Simulation summary

crystal; symmetry; functional; wavenumber of the lowest-lying optical phonon at the Brillouin zone centre (negative if imaginary) [cm^-1]; average linear thermal expansion coefficient at room temperature [ppm/°C]; mean Gruneisen parameter ⟨γ⟩ (300 K); molar heat capacity at constant pressure and 300 K [J/(mol K)]; S_298.15 [J/(mol K)]
Cu1 Pt3; Pmmm, orthorhombic; PET-OMAD-S (machine-learned potential); 77.47; 8.708; 2.218; 97.92; 155.44
MoAl; P4/nmm; PBEsol; 202.9; 7.599; 1.618; 45.76; 49.84
V1 Zn3; Pm-3m, cubic; PBEsol; 160.9; 12.44; 1.708; 96.44; 122.88
Cr1 Mo1 V2; Fm-3m, cubic; r2SCAN; 242.3; 6.821; 1.660; 93.12; 101.44